DFT results

vdW-DF3-opt2 run on BCRu4Sc2Si2 [Amm2] finished: conventional cell volume = 264.9 Å³, number of formula units Z = 2